DFT results

Y4SiSb2 in I-42d / r2SCAN+rVV10 / energy above hull (E_hull): 44 meV atom⁻¹ / cohesion energy: 5.05 eV/atom / electronic DOS g(E_F): 0.54 per eV per atom / unenhanced Sommerfeld coefficient γ: 8.96 mJ/(mol K²) / theoretical density: 5.61 g cm⁻³ / DFT+SOC formation energy: -1.086 eV/atom
InSc2N in R-3m / r2SCAN meta-GGA / energy above hull (E_hull): 44 meV atom⁻¹ / cohesion energy: 5.14 eV/atom / electronic DOS g(E_F): 0.51 per eV per atom / unenhanced Sommerfeld coefficient γ: 4.80 mJ/(mol K²) / theoretical density: 5.31 g cm⁻³
Y3RhCu2 in P-3m1 / r2SCAN meta-GGA / energy above hull (E_hull): 23 meV atom⁻¹ / cohesion energy: 4.71 eV/atom / electronic DOS g(E_F): 0.68 per eV per atom / unenhanced Sommerfeld coefficient γ: 9.60 mJ/(mol K²) / theoretical density: 6.71 g cm⁻³
ZnPt2Rh in P4/mmm / r2SCAN meta-GGA / energy above hull (E_hull): 37 meV atom⁻¹ / cohesion energy: 4.88 eV/atom / electronic DOS g(E_F): 0.71 per eV per atom / unenhanced Sommerfeld coefficient γ: 6.72 mJ/(mol K²) / theoretical density: 16.09 g cm⁻³ / DFT+SOC formation energy: -0.297 eV/atom
Rh4NbTi5 in P4/mmm / r2SCAN meta-GGA / energy above hull (E_hull): 50 meV atom⁻¹ / cohesion energy: 5.82 eV/atom / electronic DOS g(E_F): 0.95 per eV per atom / unenhanced Sommerfeld coefficient γ: 22.3 mJ/(mol K²) / theoretical density: 8.11 g cm⁻³
YLa3Ca2Te6 in C2/m / r2SCAN+rVV10 / energy above hull (E_hull): 31 meV atom⁻¹ / cohesion energy: 4.84 eV/atom / electronic DOS g(E_F): 0.50 per eV per atom / unenhanced Sommerfeld coefficient γ: 14.0 mJ/(mol K²) / theoretical density: 5.83 g cm⁻³ / DFT+SOC formation energy: -1.788 eV/atom
SnGa4Pd3Ca2 in P-4m2 / r2SCAN meta-GGA / energy above hull (E_hull): 48 meV atom⁻¹ / cohesion energy: 3.77 eV/atom / electronic DOS g(E_F): 0.43 per eV per atom / unenhanced Sommerfeld coefficient γ: 10.0 mJ/(mol K²) / theoretical density: 6.71 g cm⁻³ / DFT+SOC formation energy: -0.661 eV/atom
KSr(CO3)2 in C2/c / r2SCAN meta-GGA / energy above hull (E_hull): 73 meV atom⁻¹ / cohesion energy: 5.45 eV/atom / electronic DOS g(E_F): 0.44 per eV per atom / unenhanced Sommerfeld coefficient γ: 10.5 mJ/(mol K²) / theoretical density: 2.74 g cm⁻³
Y2NiGe3 in P6/mmm / r2SCAN meta-GGA / energy above hull (E_hull): 3 meV atom⁻¹ / cohesion energy: 4.91 eV/atom / electronic DOS g(E_F): 0.33 per eV per atom / unenhanced Sommerfeld coefficient γ: 4.74 mJ/(mol K²) / theoretical density: 6.42 g cm⁻³
Pd4Sr3Sb4 in Immm / r2SCAN+rVV10 / energy above hull (E_hull): 0.0 meV atom⁻¹ / cohesion energy: 4.09 eV/atom / electronic DOS g(E_F): 0.41 per eV per atom / unenhanced Sommerfeld coefficient γ: 10.6 mJ/(mol K²) / theoretical density: 7.05 g cm⁻³ / DFT+SOC formation energy: -0.918 eV/atom
Pd2RuNb in P4/mmm / r2SCAN meta-GGA / energy above hull (E_hull): 63 meV atom⁻¹ / cohesion energy: 5.53 eV/atom / electronic DOS g(E_F): 0.83 per eV per atom / unenhanced Sommerfeld coefficient γ: 7.80 mJ/(mol K²) / theoretical density: 11.3 g cm⁻³
Zn9Co3Sc in C2/m / r2SCAN meta-GGA / energy above hull (E_hull): 13 meV atom⁻¹ / cohesion energy: 2.56 eV/atom / electronic DOS g(E_F): 0.45 per eV per atom / unenhanced Sommerfeld coefficient γ: 13.7 mJ/(mol K²) / theoretical density: 7.49 g cm⁻³
Ag3PdSr2 in Pmm2 / r2SCAN meta-GGA / energy above hull (E_hull): 33 meV atom⁻¹ / cohesion energy: 3.06 eV/atom / electronic DOS g(E_F): 0.36 per eV per atom / unenhanced Sommerfeld coefficient γ: 5.10 mJ/(mol K²) / theoretical density: 6.49 g cm⁻³
Al7La6 in R-3m / r2SCAN meta-GGA / energy above hull (E_hull): 66 meV atom⁻¹ / cohesion energy: 4.17 eV/atom / electronic DOS g(E_F): 0.57 per eV per atom / unenhanced Sommerfeld coefficient γ: 17.6 mJ/(mol K²) / theoretical density: 5.17 g cm⁻³
B2 ZnLu / r2SCAN meta-GGA / energy above hull (E_hull): 0.0 meV atom⁻¹ / cohesion energy: 3.28 eV/atom / electronic DOS g(E_F): 0.63 per eV per atom / unenhanced Sommerfeld coefficient γ: 2.96 mJ/(mol K²) / theoretical density: 9.63 g cm⁻³
Y3Pd2Ga4 in C2/m / r2SCAN meta-GGA / energy above hull (E_hull): 1 meV atom⁻¹ / cohesion energy: 4.43 eV/atom / electronic DOS g(E_F): 0.28 per eV per atom / unenhanced Sommerfeld coefficient γ: 6.03 mJ/(mol K²) / theoretical density: 6.98 g cm⁻³